Simulation summary

compound & space group & method & colour CIELAB (L*) & colour CIELAB (a*) & colour CIELAB (b*) & colour CIELAB (C*) \\
\hline
rhombohedral Am$_{2}$ON & R-3m & DFT-r2SCAN & 61 & -5 & 6 & 8 \\